| Compound | Symmetry | Case | Functional | Remark | Result |
|---|---|---|---|---|---|
| strontium gallium tantalate | I4/m | Ho_Sr center, at the chemical potential limit most favorable to the defect | r2SCAN with HSE06 band edges | further charges may be stable | E_form at the VBM (q = +1) -2.31 eV; E_form at the VBM (q = 0) 2.37 eV; E_form at the VBM (q = -1) 8.54 eV |
| AsInTeZn | R3m | V_As center, at the chemical potential limit most favorable to the defect | r2SCAN+rVV10 with HSE06 band edges | further charges may be stable | E_form at the VBM (q = +3) 1.59 eV; E_form at the VBM (q = +2) 2.03 eV; E_form at the VBM (q = +1) 1.50 eV; E_form at the VBM (q = 0) 2.26 eV; E_form at the VBM (q = -1) 2.66 eV; E_form at the VBM (q = -2) 4.20 eV |
| ClGaTe | Pnnm | Te_Ga center, at the chemical potential limit most favorable to the defect | r2SCAN+rVV10 with HSE06 band edges | - | E_form at the VBM (q = +1) 0.85 eV; E_form at the VBM (q = 0) 2.02 eV; E_form at the VBM (q = -1) 3.76 eV; E_form at the VBM (q = -2) 5.71 eV; E_form at the VBM (q = -3) 8.37 eV |
| N3NbSr2 | C2/c | Sr_i center, at the chemical potential limit most favorable to the defect | r2SCAN with HSE06 band edges | further charges may be stable | E_form at the VBM (q = +2) -1.56 eV; E_form at the VBM (q = +1) 0.72 eV; E_form at the VBM (q = 0) 3.32 eV |
| LiMo4Nd2O16Tl | C2/c | V_Nd center, at the chemical potential limit most favorable to the defect | r2SCAN with HSE06 band edges | further charges may be stable | E_form at the VBM (q = -2) 5.42 eV; E_form at the VBM (q = -3) 7.08 eV |
| NdCuS2 | P21/c | Cu vacancy, in the growth that favours it most | r2SCAN with HSE06 band edges | - | E_form at the VBM (q = 0) 0.79 eV; E_form at the VBM (q = -1) 0.81 eV |
| gallium iodate | P6_3 | Sn_Ga center, atomic chemical potentials pinned by the products of host decomposition | r2SCAN with HSE06 band edges | further charges may be stable | E_form at the VBM (q = +1) -1.36 eV |
| Cu2Ga2SSe3 | C2 | Ga_Cu center, at the chemical potential limit most favorable to the defect | r2SCAN with HSE06 band edges | further charges may be stable | E_form at the VBM (q = +2) -0.30 eV; E_form at the VBM (q = 0) 2.01 eV |
| scheelite scandium vanadate | - | Cl_O center, at the chemical potential limit most favorable to the defect | r2SCAN with HSE06 band edges | further charges may be stable | E_form at the VBM (q = +1) -0.57 eV; E_form at the VBM (q = 0) 2.16 eV |
| O3-NaRhO2 | R-3m | Mg on Na's site, in the growth that favours it most | r2SCAN with HSE06 band edges | further charges may be stable | E_form at the VBM (q = +1) -0.08 eV; E_form at the VBM (q = 0) 2.58 eV |
| HfS2 | R-3m | Nb on Hf's site, in the growth that favours it most | r2SCAN+rVV10 with HSE06 band edges | - | E_form at the VBM (q = +1) -0.29 eV; E_form at the VBM (q = 0) 0.76 eV; E_form at the VBM (q = -1) 2.36 eV; E_form at the VBM (q = -2) 4.28 eV |
| BeCd3Te4 | P-43m | Al_Be center, at the chemical potential limit most favorable to the defect | r2SCAN+rVV10 with HSE06 band edges | - | E_form at the VBM (q = +1) -1.12 eV; E_form at the VBM (q = 0) 0.96 eV; E_form at the VBM (q = -1) 3.27 eV |